Computed values

When MnRh₅Ga₄ [P4/mmm] is calculated with r2SCAN, the field gradient Vzz (Mn) is 1.56 ×10²¹ V/m², the field gradient's asymmetry (Mn) is 0.00, the quadrupole coupling size (Mn) is 12.5 MHz and the highest NQR line (Mn) is 3.75 MHz.

We ran r2SCAN+rVV10 on CuC₄N₂H₄Cl₂ [C2/m] and found that its field gradient Vzz (N) is -6.50 ×10²¹ V/m², its field gradient's asymmetry (N) is 0.48, its quadrupole coupling size (N) is 3.21 MHz, its highest NQR line (N) is 2.80 MHz, its field gradient Vzz (H) is 2.79 ×10²¹ V/m² and its field gradient's asymmetry (H) is 0.07.

We ran r2SCAN+D3(BJ) on a nanosheet of MoReS₄ [Pc] (1 layer) and found that its energy of formation is -0.65 eV/atom.

We ran r2SCAN on TlCaZrF₇ [Cmcm] and found that its field gradient Vzz (Zr) is -2.59 ×10²¹ V/m², its field gradient's asymmetry (Zr) is 0.15, its quadrupole coupling size (Zr) is 11.0 MHz and its highest NQR line (Zr) is 3.29 MHz.

We ran HSE06 on Cu₅O₂(SeO₃)₂Cl₂ [P2₁/c] and found that its sizes of the largest moments within atomic spheres (Cu) is 0.73 μB and its sizes of the largest moments within atomic spheres (O) is 0.20 μB.

When Sr₄Pt₂Cu₆PbAs₇ [C2] (close pair) is calculated with r2SCAN (remark: doubtful: the cells may differ in a second way, such as a distortion that only some of them made, so their differences needn't come from the stated change), the interaction energy of the pair (negative for attraction) is -0.107 eV.

When Cr5SiB2 [I4/mcm] is calculated with r2SCAN, the energy of formation is -0.27 eV/atom.

We ran r2SCAN on IrIn₃Sn [C2/m] and found that its mean Bader charge (Ir) is -1.37 e, its mean Bader charge (In) is 0.38 e and its mean Bader charge (Sn) is 0.24 e.

When Y₂Ni₂O₇ [Fd-3m] is calculated with r2SCAN+U, the electron density of states mass is 1.7 m_e, the effective density of conduction states at 300 K is 5.5e+19 per cm³, the distance to the next conduction band is 0.00 eV, the hole mass is 1.9 m_e, the hole density of states mass is 5.6 m_e and the effective density of valence states at 300 K is 3.3e+20 per cm³.

When Sc₃In₂N₅ [Immm] (+3% biaxial strain in the (100) plane, other dimensions held) is calculated with r2SCAN (remark: doubtful), the mean electronic relative permittivity is 9.042 and the long-wavelength refractive index (mean over directions) is 3.007.

When YZn (100) (Pm-3m) on a BiVO₄ (010) (C2/c) substrate is calculated with r2SCAN+rVV10 with HSE06 band edges (remark: this method failed a lab check: a barrier's change between two metals on one substrate), the electron barrier is 0.256 eV and the hole barrier is 2.88 eV.

We ran r2SCANh on Sr₁₆Bi₇PdPtSc₇O₄₈ [P-1] and found that its calculated band gap with spin-orbit coupling is 1.41 eV, its density is 6.54 g/cm³ and its energy above competing phases is 5 meV/atom.

We ran r2SCAN+rVV10 on Na₈As₂Te [Immm] and found that its hole mass (along a) is 0.32 m_e, its hole mass (along b) is 2.2 m_e and its hole mass (along c) is 9.7 m_e.

When NaRa₄B₃N₆ [Im-3m] is calculated with r2SCAN, the electron density of states mass is 0.31 m_e, the effective density of conduction states at 300 K is 4.4e+18 per cm³, the distance to the next conduction band is 0.62 eV, the hole mass is 1.1 m_e, the hole density of states mass is 2.2 m_e and the effective density of valence states at 300 K is 8.1e+19 per cm³.

We ran HSE06 with spin–orbit coupling on p-type carriers in Ba₆ZrO₈ [Fm-3m] and found that its Seebeck coefficient at 600 K (doping 1e+18 per cm³) is 774 μV/K, its Seebeck coefficient at 600 K (doping 1e+19 per cm³) is 576 μV/K, its Seebeck coefficient at 600 K (doping 1e+20 per cm³) is 380 μV/K and its Seebeck coefficient at 600 K (doping 1e+21 per cm³) is 194 μV/K.

When BaMnFeF₇ [Cc] is calculated with r2SCAN+U, the energy of formation is -3.23 eV/atom.

We ran r2SCAN on calcium cyanamide(11-20) surface [R-3m] (CaCN₂-terminated, with CaCN₂ beneath) and found that its filled surface states above valence top is 0.21 eV, its empty surface states below conduction bottom is 0.36 eV and its tensile surface stress averaged over directions is -0.3 N/m.

We ran HSE06 on Cu₂Ge₃O₈ [C2/m] and found that its calculated band gap is 3.75 eV.

We ran r2SCAN on CsSeO₃F [P2₁/c] and found that its energy above hull is 0.0 meV/atom, its cohesive energy is 3.55 eV/atom and its density is 3.85 g/cm³.

When EuMoO₄F [P2₁/c] is calculated with r2SCAN shifted to the HSE06 gap, the onset of direct absorption at 1 per μm is 3.68 eV, the calculated onset above band gap is 0.09 eV, the onset of direct absorption at 10 per μm is 3.83 eV, the direct absorption at 589 nm is 0.00 per μm and the efficiency of an ideal solar cell 0.5 μm thick by direct absorption is 0.6 %.

When TiGe₃ [I4/mmm] (on the lattice of TiGa3) is calculated with WC, the density of states within about 0.2 eV of the Fermi level is 0.570 states/eV per atom and the mean Fermi velocity is 4.591 10⁵ m/s.

We ran r2SCAN on Cs2SiH6 [Fm-3m] and found that its hole mass (harmonic mean over directions) is 2.117 m_e.

We ran r2SCAN+rVV10 on C₁₄H₂₆N₂O₁₂Zn [P-1] and found that its elastic constant (C24) is 0.4 GPa, its elastic constant (C25) is -5.0 GPa, its elastic constant (C26) is 4.4 GPa, its elastic constant (C34) is -21.6 GPa, its elastic constant (C35) is -9.9 GPa and its elastic constant (C36) is 7.7 GPa.

When Y₆Al₂C [Fm-3m] is calculated with r2SCAN, the states at the Fermi level is 0.76 per eV per atom.